Computed values

Calculations on ordered Sn1.5Ge1.5Pb (R3m, #160) with GGA-PBEsol (remark: without LO-TO splitting) yield a highest-frequency Γ mode without LO–TO splitting of 234 cm-1.
Calculations on SrS(100) deposited on Ba3As2O8(0001) with r²SCAN+rVV10 yield a separation work of 0.39 J/m^2, a shortest interatomic distance across the interface of 2.75 Å and an interface dipole potential step ΔV of 1.40 eV.
With r²SCAN, we obtain for BaMgSn (P4/nmm, #129) a modulus of elasticity in shear of 22.4 GPa, a modulus of elasticity in tension of 54.8 GPa, a Poisson ratio of 0.22, a mass density of 4.67 g/cm^3, a bulk modulus −V(∂P/∂V) of 32.9 GPa and an A^U of 0.36.
With r²SCAN, we obtain for Ca3Au4Al4 (Immm) an ε_1 at 633 nm of -6.3 and an Im(ε) at 633 nm of 13.
Calculations on Rb2NaCoH6 (Fm-3m, #225) with r²SCAN yield a ΔE_hull of 23 meV/atom, a cohesive energy of the solid of 2.39 eV/atom and a mass density of 3.21 g/cm^3.
With HSE, we obtain for USbS (I4/mmm, #139) a calculated bandgap energy of 0.0 eV.
Calculations on a copper dopant on a zinc site in Ag2ZnSiS4 (Pc, #7) (1 in 4) with rMS-RPBEl (remark: doubtful: it includes the strain energy of another functional's geometry) yield a substitution energy E_sub of 1.6 eV.
With HSE, we obtain for Pu3IBr7 (Cm, #8) a calculated energy gap for one spin direction of 5.41 eV.
Calculations on Ba2SrCo2O6 (R-3m, #166) with HSE yield a calculated smallest direct band-gap energy E_g,dir of 3.60 eV.
Calculations on ScS2 (C2/m, #12) with r²SCAN+rVV10 yield a net spin moment of 0.0 Bohr magnetons per atom.
With GGA-PBEsol, we obtain for Hf5Ir (C2/m, #12) a Debye temperature derived from elastic moduli of 242.6 K.
With r²SCAN, we obtain for Co3Ge (Cmcm, #63) an average interband ε₂ between 800 and 2500 nm of 32.
With MACE-MPA-0 (machine-learned potential), we obtain for PtNiZn3(001) (C2/c, #15) (8.6 Å film) a surface energy per unit area of 1.0 J/m^2.
With HSE, we obtain for a nitrogen interstitial in amorphous Al50N50 (remark: this method missed its lab check in oxides; a learned potential made the glass) a site-to-site standard deviation of the vertical transition level (+1 → 0) relative to the valence band maximum of 0.30 eV, a site-to-site standard deviation of the vertical transition level (0 → -1) relative to the valence band maximum of 0.35 eV and a site-to-site standard deviation of the vertical transition level (-3 → -2) relative to the valence band maximum of 0.51 eV.
With r²SCAN, we obtain for Ba2Sr8Mg (C2/m, #12) a Fermi velocity v_F (rms) of 2.64 ×10⁵ m/s and a highest plasma frequency ω_p in any direction of 1.54 eV.
With HSE, we obtain for BaTi2F11 (Ima2) a calculated bandgap energy of 3.1 eV.
Calculations on C9H13NOS2 (P2_1/m, #11) with r²SCAN+rVV10 yield a ΔE_hull of 122 meV/atom, a cohesive energy of the solid of 4.54 eV/atom and a mass density of 1.48 g/cm^3.
With B3LYP, we obtain for HgCd2Te3 (Cc) a calculated bandgap energy of 0.9 eV.
Calculations on AgCuB2Se4 (P222_1, #17) with HSE yield a calculated bandgap energy of 2.4 eV.
With HSE, we obtain for a carbon dopant on an oxygen site in amorphous O60Y40 (mean over sites) (remark: this method failed its lab check; a learned potential made the glass) a (+1/+2) charge transition level above the VBM of 2.94 eV, a (+1/+2) charge transition level below the CBM of 2.25 eV, a (0/+1) charge transition level above the VBM of 3.45 eV, a (0/+1) charge transition level below the CBM of 1.75 eV, a (-1/0) charge transition level above the VBM of 3.50 eV and a (-1/0) charge transition level below the CBM of 1.70 eV.
Calculations on zircon-type YAsO4 (I41/amd) with r²SCAN yield a net spin moment of 0.0 Bohr magnetons per atom.
Calculations on Pt(111) deposited on SrHg(111) with r²SCAN+rVV10 yield a separation work of 2.83 J/m^2, a shortest interatomic distance across the interface of 2.77 Å and a contact potential difference Φ(film) − Φ(substrate) of 2.80 eV.
With r²SCAN+rVV10, we obtain for ScAlN2(110) [wurtzite (10-10)] deposited on SrZrN2(10-14), fit 2 a separation work of 1.41 J/m^2, a shortest interatomic distance across the interface of 2.14 Å and an interface dipole potential step ΔV of 0.749 eV.
Calculations on Ni3VO4(AsO4) (C2/m, #12) with r²SCAN+U yield a separation of the two highest valence bands in the VBM spin channel of 0.07 eV.
With r²SCAN, we obtain for Li4IrO4 (P2/c, #13) (remark: the magnetic order is undecided) a largest atomic magnetic moment of 0.45 Bohr magnetons, a μ_0M of 0.13 T and an energy gain of the FM state over the most stable alternative spin configuration of 1 meV per magnetic atom.
With r²SCAN, we obtain for BaLa5Cr5TiO18 (P3) a magnetic ordering temperature in the mean-field approximation of 302 K and a Weiss temperature of -299 K.
Calculations on Cs2AgSnCl6 (I4/mmm, #139) with r²SCAN+rVV10 yield a mean Bader atomic volume of cesium of 37.4 Å^3, a mean Bader atomic volume of silver of 17.6 Å^3, a mean Bader atomic volume of tin of 16.6 Å^3 and a mean Bader atomic volume of chlorine of 30.2 Å^3.
With r²SCAN+rVV10, we obtain for BaCaZnSb2 (Cmc2_1, #36) an rms displacement u_rms of Zn along [100] at T = 298 K of 0.105 Å, an rms vibrational amplitude of Zn in the b direction at 298 K of 0.116 Å, a u_rms,∥c(Zn, 298 K) of 0.131 Å, an rms displacement u_rms of Sb along [100] at T = 298 K of 0.090 Å, an rms vibrational amplitude of Sb in the b direction at 298 K of 0.096 Å and a u_rms,∥c(Sb, 298 K) of 0.108 Å.
With r²SCAN, we obtain for HfZrAg3 (P4/nmm, #129) a ΔE_f of -0.1 eV/atom.
Calculations on ordered Hg0.25Zn0.75(100) (Pm-3m, #221) with r²SCAN yield a surface energy per unit area of 0.2 J/m^2.
Calculations on Sc6Al2CO (Fm-3m, #225) with r²SCAN (remark: metallic, and in good metals electrons carry most of the heat) yield an electronic thermal conductivity from the Wiedemann–Franz law at 300 K of 29 W/(m K), a ratio of bulk modulus to shear modulus of 1.24, a longitudinal sound velocity v_L of 8.13 km/s, a shear wave velocity of 5.06 km/s, a mean sound speed of 5.58 km/s, a T_Debye of 641 K and a κ_min of 1.5 W/(m K).
With r²SCAN+rVV10, we obtain for Ca7Bi3N2 (I4/mmm, #139) a bare conduction-electron plasma energy E_p of 2.06 eV, a smallest principal value of unscreened ħω_p of 1.46 eV, a lowest-energy plasmon of 12.56 eV, a solar absorptance of an opaque sample of 73 %, a fraction of daylight transmitted by a 10-nm-thick film of 77 % and a width of the hyperbolic frequency range of 0.00 eV.